DFT results

* Cd4PbTe5 [R-3m]: PET-OMat-S (machine-learned potential) conventional cell volume (hexagonal axes) 902.5 Å³, number of formula units Z 3, volume per atom 30.08 Å³
* CsTaS3 [P63/mmc]: HSE06 conventional cell volume (10 atoms) 290.5 Å³
* Sn [I4/mmm]: PBE conventional cell volume 311.6 Å³, number of atoms in the cell 8, volume per atom 38.95 Å³
* InGaO3 [P63/mmc]: PBEsol conventional cell volume (10 atoms) 117.5 Å³
* Li3AcBi2 [P-3m1]: HSE06 conventional cell volume (Z = 1) 153.8 Å³
* Sc2TeS2 [Immm]: r2SCAN+rVV10 conventional cell volume (Z = 2) 248.2 Å³
* SrPb4(PO4)3(OH) [P63]: r2SCAN conventional cell volume (Z = 2) 629.2 Å³, volume per atom 14.30 Å³
* MnFeSi2N4 [Pc]: r2SCAN conventional cell volume (Z = 2) 168.2 Å³
* SrMgGe4 [P6/mmm]: r2SCAN conventional cell volume 132.2 Å³, number of atoms in the cell 6, volume per atom 22.04 Å³
* ordered Sn0.2Si0.8 [C2/m]: PBE conventional cell volume 430.5 Å³, number of atoms in the cell 20
* BeMn2GeO4 [C2221]: PBE+U conventional cell volume (32 atoms) 419.2 Å³
* KGdMgTe3 [Cmcm]: r2SCAN+rVV10 conventional cell volume 822.7 Å³, number of atoms in the cell 24
* ZnTiPt6 [P4/mmm]: r2SCAN conventional cell volume (Z = 1) 119.0 Å³, volume per atom 14.88 Å³
* InNbO4 [P2/c]: optB86b-vdW conventional cell volume 146.5 Å³, number of formula units Z 2, volume per atom 12.21 Å³
* NdAgO2 [R-3m]: r2SCAN conventional cell volume (hexagonal axes) 222.4 Å³, number of formula units Z 3
* CsBiS2 [R3m]: r2SCAN conventional cell volume (hexagonal axes) 369.1 Å³, number of formula units Z 3, volume per atom 30.76 Å³